Calculated properties

When TaMo$_{2}$Sn in P4$_{2}$/mmc, No. 131 is calculated with r²SCAN, the total spin moment is 0.00 μB/formula unit. We ran r²SCAN on La$_{3}$ZrAs$_{5}$ in P6$_{3}$/mcm, No. 193 and found that its total spin moment is 0.00 μB/formula unit. When InSbO$_{2}$F$_{4}$ in C2/m, No. 12 is calculated with r²SCAN+rVV10, the total magnetic moment per formula unit is 0.00 μB. We ran HSE on Mo$_{2}$CrSi$_{2}$B$_{6}$P$_{12}$ in C2, No. 5 and found that its net magnetic moment is 0.00 μB per formula unit. We ran GGA-PBE on V$_{2}$W$_{3}$Si$_{3}$C in P6$_{3}$/mcm, No. 193 and found that its total spin moment per formula unit is 0.00 μB. We ran r²SCAN on RbFe$_{2}$Se$_{3}$ in Cmcm, No. 63 and found that its net moment is 0.00 μB/formula unit. When BaCu$_{3}$O$_{4}$ in Cmmm, No. 65 is calculated with r²SCAN, the total spin moment per formula unit is 0.00 μB. When AuGeP in P2$_{1}$3, No. 198 is calculated with r²SCAN+rVV10, the total spin moment per formula unit is 0.00 μB. When CoRu2Ga3 in P4/mmm is calculated with r²SCAN, the net magnetic moment is 0.00 μB per formula unit. When NiPt$_{2}$S$_{6}$ in P-31m, No. 162 is calculated with r²SCAN+rVV10, the magnetic moment is 0.00 μB/formula unit. We ran r²SCAN on Sc$_{2}$Ti$_{2}$O$_{7}$ in C2/m, No. 12 and found that its magnetic moment per formula unit is 0.00 μB. When RbNdO2 in R-3m is calculated with OFR2 (remark: other calculations of this phase find no net moment), the total magnetic moment is 3.0 μB per formula unit. We ran r²SCAN+rVV10 on LiZnVS4 in I-4 and found that its magnetic moment per formula unit is 0.00 μB. When Na2RuCl6 in R-3 is calculated with r²SCAN+rVV10 (remark: another spin order may be lower), the total magnetic moment is 2.00 μB/formula unit. We ran r²SCAN+rVV10 on SnPO$_{3}$F$_{3}$ in P2/c, No. 13 and found that its total magnetic moment per formula unit is 0.00 μB. When CrCu$_{3}$As$_{2}$ in P-4m2, No. 115 is calculated with HSE (remark: another spin order may be lower), the magnetic moment is 3.11 μB/formula unit. When TaFe$_{4}$Hg in F-43m, No. 216 is calculated with r²SCAN (remark: another spin order may be lower), the net moment per formula unit is 8.37 μB. We ran r²SCAN+rVV10 on copper indium disulfide (CuInS$_{2}$) in P3m1, No. 156 and found that its net moment per formula unit is 0.00 μB. When LiCrTe$_{2}$ in I4$_{1}$/amd, No. 141 is calculated with r²SCAN, the net magnetic moment is 3.06 μB per formula unit. We ran r²SCAN on BiNbO$_{5}$ in Cc, No. 9 and found that its magnetic moment is 0.00 μB per formula unit. When LaTi4Se8 in C2 is calculated with r²SCAN, the total magnetic moment per formula unit is 0.00 μB. We ran OFR2 on CoBe$_{5}$ in F-43m, No. 216 and found that its magnetic moment is 0.00 μB per formula unit. We ran r²SCAN+rVV10 on chlorine oxytrifluoride (ClOF$_{3}$) in P2$_{1}$/m, No. 11 and found that its magnetic moment per formula unit is 0.00 μB. We ran r²SCAN on Co$_{3}$Ge$_{4}$ in C2/m, No. 12 and found that its net magnetic moment per formula unit is 0.00 μB. When Ag$_{2}$BeSiSe$_{4}$ in I-4, No. 82 is calculated with r²SCAN, the magnetic moment is 0.00 μB per formula unit. When Ac2HgIO8 in C2/m is calculated with r²SCAN, the magnetic moment per formula unit is 1.00 μB. We ran PBEsol+SOC on VPt$_{3}$ in P6$_{3}$/mmc, No. 194 and found that its magnetic moment per formula unit is 0.23 μB. When SrAl2O4 in C2 is calculated with r²SCAN+rVV10, the magnetic moment is 0.00 μB/formula unit. We ran r²SCAN on CsK$_{2}$Pd$_{2}$H$_{3}$ in I4/mmm, No. 139 and found that its magnetic moment is 0.00 μB per formula unit. We ran r²SCAN+rVV10 on Fe$_{2}$(NH$_{3}$)$_{2}$O$_{3}$ in P-1, No. 2 and found that its total magnetic moment is 0.00 μB/formula unit. When Sr$_{2}$TiRuO$_{6}$ in I4/m, No. 87 is calculated with LAK, the total spin moment is 2.0 μB per formula unit. We ran r²SCAN on RbScO$_{2}$ in P6$_{3}$/mmc, No. 194 and found that its magnetic moment per formula unit is 0.00 μB.